Computed values

Formula, Symmetry, Method, Density [g/cm³], Energy above competing phases [meV/atom], Cohesive energy [eV/atom]
ordered Hg0.2Cd0.8Te, I-4, r²SCAN+rVV10, 6.17, 3, 2.28